First-principles data

triclinic CeTi$_{2}$O$_{5}$ (P$\bar{1}$) / r2SCAN+U shifted to the HSE06 gap / computed onset above band gap: 0.02 eV / direct absorption at 589 nm: 4.4 per μm / efficiency of an ideal solar cell 0.5 μm thick by direct absorption: 27.5 %
monoclinic HfSnS$_{4}$ (C2/c) / rVV10 / lowest optical phonon at the zone centre (negative if imaginary): 35.77 cm⁻¹
rhombohedral Cu$_{3}$MoO$_{3}$F$_{3}$ (R3) / r2SCAN meta-GGA / energy above hull: 93 meV/atom / cohesive energy: 4.42 eV/atom / density: 5.44 g/cm³
cubic Ba$_{4}$CuNb$_{3}$O$_{12}$ (Im$\bar{3}$m) / r2SCAN shifted to the HSE06 gap / direct absorption at 589 nm: 0.44 per μm / efficiency of an ideal solar cell 0.5 μm thick by direct absorption: 16.3 %
SrRuGe3 (P63/mmc) / r2SCAN meta-GGA / plasma frequency: 1.47 eV / rms Fermi velocity: 3.02 ×10⁵ m/s / resistivity times mean free path: 76.0 ×10⁻¹⁶ Ω m² / lowest plasma frequency: 1.38 eV / highest plasma frequency: 1.51 eV / resistivity times mean free path along best axis: 72.0 ×10⁻¹⁶ Ω m²
Pr2Tb3Ga4 (Pnma) / r2SCAN+rVV10 / volume: 25.9 Å³/atom
MnRu3As8 (P2/m), double counting: fixed, bands: pbesol, kelvin: 600 / PBEsol+DMFT at 600 K with a fixed double counting, paramagnetic / paramagnet's gap by DMFT: 0.0 eV / paramagnet's largest lasting local moment along one axis by DMFT: 2.59 μB / largest instantaneous local moment along one axis by DMFT: 2.94 μB
amorphous Si4O5N2, Os on Si's site, mean over sites, Fermi level at the valence band's top, against hcp Os and Si / r2SCAN meta-GGA (remark: the same calculation in HSE06 failed its lab check in oxides; a learned potential made the glass) / formation energy (charge +2): 7.69 eV / formation energy (charge +1): 6.92 eV / formation energy (charge 0): 7.95 eV / formation energy (charge -1): 10.31 eV / formation energy (charge -2): 13.80 eV
orthorhombic Ni$_{2}$PdZn$_{8}$ (Cmmm) / r2SCAN meta-GGA / wavelength (dip in reflectance): 480 nm / reflectance (dip in reflectance): 48 %
Br7 Cs3 Th1 (Cm, #8) / r2SCAN+rVV10 / energy above hull: 66 meV/atom / cohesive energy: 3.75 eV/atom / density: 4.18 g/cm³ / formation energy with spin-orbit coupling: -2.014 eV/atom
HfPt5Zn2 (I4/mmm) / r2SCAN meta-GGA / formation energy: -0.86 eV/atom
rhombohedral Cu$_{4}$Hf$_{7}$S$_{16}$ (R3m) / HSE06 hybrid DFT / computed band gap: 1.21 eV
monoclinic MgBeB$_{4}$C$_{4}$ (Cm) / r2SCANh / formation energy: -0.16 eV/atom
orthorhombic Zn$_{5}$Te$_{4}$S (Imm2), H in an interstitial position (H$_{\mathrm{i}}$) / r2SCAN+rVV10 with HSE06 band edges / zero phonon line (hole capture at charge 0): 1.43 eV / relaxation energy (hole capture at charge 0): 1.14 eV / mean phonon energy (hole capture at charge 0): 111 meV / classical barrier to nonradiative capture (hole capture at charge 0): 0.02 eV
monoclinic Ce$_{2}$Ta$_{2}$O$_{7}$Cl$_{2}$ (C2/m) / r2SCAN+U / electrons per atom (filled shells, Ce 5d): 1.2 / band centre from the valence band top (filled shells, Ce 5d): -4.79 eV / electrons per atom (filled shells, Ce 4f): 1.2 / band centre from the valence band top (filled shells, Ce 4f): -0.35 eV / electrons per atom (filled shells, Ta 5d): 2.3 / band centre from the valence band top (filled shells, Ta 5d): -6.02 eV
orthorhombic Ni$_{2}$IrPt$_{3}$ (Cmmm) / r2SCAN meta-GGA / volume: 13.7 Å³/atom